{"formula": "ScSeS", "sg": "P-1", "xc": "r2SCAN with spin–orbit coupling", "intrinsic conductivity normalised by the scattering time τ along the axis of highest σ at 900 K [×10¹⁸ per Ω m s]": 0.017, "σ/τ (no doping, second principal direction, T = 900 K) [×10¹⁸ per Ω m s]": 0.0030, "undoped σ/τ along the least conducting axis at 900 K [×10¹⁸ per Ω m s]": 0.00063}
{"formula": "β-MoSi2", "sg": "P6222", "xc": "r2SCAN with spin–orbit coupling", "remark": "The undoped crystal's own electrons and holes change the coefficient by 10 μV/K or more up to 10¹⁹ per cm³ at 300 K, up to 10²⁰ at 600 K and up to 10²⁰ at 900 K, and the second set's often at heavier doping and lower temperature too. Those values hang on the gap, and on giving electrons and holes the same relaxation time. HSE06 gives these bands a gap of 0.54 eV", "σ_a/τ (undoped, 300 K) [×10¹⁸ per Ω m s]": 0.15, "σ_a/τ (undoped, 600 K) [×10¹⁸ per Ω m s]": 1.7, "σ_a/τ (undoped, 900 K) [×10¹⁸ per Ω m s]": 4.6, "relaxation-time-normalized electrical conductivity of the undoped crystal parallel to the c axis at 300 K [×10¹⁸ per Ω m s]": 0.14, "relaxation-time-normalized electrical conductivity of the undoped crystal parallel to the c axis at 600 K [×10¹⁸ per Ω m s]": 1.6, "relaxation-time-normalized electrical conductivity of the undoped crystal parallel to the c axis at 900 K [×10¹⁸ per Ω m s]": 4.7}
{"formula": "ZnGa₂TeSe₃", "sg": "P1, triclinic", "xc": "r2SCAN with spin–orbit coupling", "900 K conductivity-to-relaxation-time ratio (undoped) [×10¹⁸ per Ω m s]": 0.00017}
{"formula": "BaS₃", "sg": "P2₁2₁2, orthorhombic", "xc": "r2SCAN with spin–orbit coupling", "remark": "The undoped crystal's own electrons and holes change the coefficient by 10 μV/K or more up to 10¹⁸ per cm³ at 900 K, and the second set's often at heavier doping and lower temperature too. Those values hang on the gap, and on giving electrons and holes the same relaxation time. r2SCAN usually makes a gap too narrow. HSE06 gives these bands a gap of 1.98 eV", "900 K conductivity-to-relaxation-time ratio (undoped) [×10¹⁸ per Ω m s]": 0.0053}
{"formula": "CaAg₂O₄", "sg": "I4₁/a, tetragonal", "xc": "r2SCAN with spin–orbit coupling", "remark": "The undoped crystal's own electrons and holes change the coefficient by 10 μV/K or more up to 10¹⁸ per cm³ at 900 K, and the second set's often at heavier doping and lower temperature too. Those values hang on the gap, and on giving electrons and holes the same relaxation time. r2SCAN usually makes a gap too narrow. HSE06 gives these bands a gap of 2.48 eV", "900 K conductivity-to-relaxation-time ratio (undoped) [×10¹⁸ per Ω m s]": 0.0047}
{"formula": "Ta₃AlC₂ MAX phase", "xc": "HSE06 with spin–orbit coupling", "σ_a/τ (undoped, 300 K) [×10¹⁸ per Ω m s]": 25, "σ_a/τ (undoped, 600 K) [×10¹⁸ per Ω m s]": 35, "σ_a/τ (undoped, 900 K) [×10¹⁸ per Ω m s]": 48}
{"formula": "SiTe₂", "sg": "I-42d, tetragonal", "xc": "r2SCAN with spin–orbit coupling", "remark": "The undoped crystal's own electrons and holes change the coefficient by 10 μV/K or more up to 10¹⁸ per cm³ at 900 K, and the second set's often at heavier doping and lower temperature too. Those values hang on the gap, and on giving electrons and holes the same relaxation time. r2SCAN usually makes a gap too narrow. HSE06 gives these bands a gap of 1.35 eV", "600 K conductivity-to-relaxation-time ratio (undoped) [×10¹⁸ per Ω m s]": 0.00019, "900 K conductivity-to-relaxation-time ratio (undoped) [×10¹⁸ per Ω m s]": 0.010}
{"formula": "Cd₅Te₄Se", "sg": "P3m1, trigonal", "xc": "r2SCAN with spin–orbit coupling", "remark": "The undoped crystal's own electrons and holes change the coefficient by 10 μV/K or more up to 10¹⁹ per cm³ at 900 K, and the second set's often at heavier doping and lower temperature too. Those values hang on the gap, and on giving electrons and holes the same relaxation time. r2SCAN usually makes a gap too narrow. HSE06 gives these bands a gap of 0.89 eV", "300 K conductivity-to-relaxation-time ratio (undoped) [×10¹⁸ per Ω m s]": 1.4e-05, "600 K conductivity-to-relaxation-time ratio (undoped) [×10¹⁸ per Ω m s]": 0.0079, "900 K conductivity-to-relaxation-time ratio (undoped) [×10¹⁸ per Ω m s]": 0.083}
{"formula": "SrP₃", "sg": "C2/m, monoclinic", "xc": "HSE06 with spin–orbit coupling", "300 K conductivity-to-relaxation-time ratio (undoped) [×10¹⁸ per Ω m s]": 0.0024, "600 K conductivity-to-relaxation-time ratio (undoped) [×10¹⁸ per Ω m s]": 0.14, "900 K conductivity-to-relaxation-time ratio (undoped) [×10¹⁸ per Ω m s]": 0.70}
{"formula": "KCuO", "sg": "I4/mmm, tetragonal", "xc": "r2SCAN with spin–orbit coupling", "remark": "The undoped crystal's own electrons and holes change the coefficient by 10 μV/K or more up to 10¹⁸ per cm³ at 900 K, and the second set's often at heavier doping and lower temperature too. Those values hang on the gap, and on giving electrons and holes the same relaxation time. r2SCAN usually makes a gap too narrow; The holes are so heavy that they may hop rather than move in bands, which the calculation assumes", "900 K conductivity-to-relaxation-time ratio (undoped) [×10¹⁸ per Ω m s]": 0.00081}
{"formula": "CdGaSbTe", "sg": "R3m, rhombohedral", "xc": "r2SCAN with spin–orbit coupling", "remark": "The undoped crystal's own electrons and holes change the coefficient by 10 μV/K or more up to 10¹⁸ per cm³ at 300 K, up to 10¹⁹ at 600 K and up to 10¹⁹ at 900 K, and the second set's often at heavier doping and lower temperature too. Those values, of which some even have their sign reversed, hang on the gap, and on giving electrons and holes the same relaxation time. r2SCAN usually makes a gap too narrow. HSE06 gives these bands a gap of 0.41 eV", "300 K conductivity-to-relaxation-time ratio (undoped) [×10¹⁸ per Ω m s]": 0.065, "600 K conductivity-to-relaxation-time ratio (undoped) [×10¹⁸ per Ω m s]": 0.47, "900 K conductivity-to-relaxation-time ratio (undoped) [×10¹⁸ per Ω m s]": 1.2}
{"formula": "La₂MgZnS₅", "sg": "Cmc2₁, orthorhombic", "xc": "r2SCAN with spin–orbit coupling", "900 K conductivity-to-relaxation-time ratio (undoped) [×10¹⁸ per Ω m s]": 0.00035}
{"formula": "BeAs2", "sg": "C2/c", "xc": "HSE06 with spin–orbit coupling", "600 K conductivity-to-relaxation-time ratio (undoped) [×10¹⁸ per Ω m s]": 0.00080, "900 K conductivity-to-relaxation-time ratio (undoped) [×10¹⁸ per Ω m s]": 0.032}
{"formula": "rocksaline MgMoN₂", "xc": "HSE06 with spin–orbit coupling", "900 K conductivity-to-relaxation-time ratio (undoped) [×10¹⁸ per Ω m s]": 0.0053}
{"formula": "YbPo", "sg": "Fm-3m, cubic", "xc": "HSE06 with spin–orbit coupling", "300 K conductivity-to-relaxation-time ratio (undoped) [×10¹⁸ per Ω m s]": 0.00038}
{"formula": "Sr2CaAs2", "sg": "Ibam", "xc": "r2SCAN with spin–orbit coupling", "900 K conductivity-to-relaxation-time ratio (undoped) [×10¹⁸ per Ω m s]": 0.00059}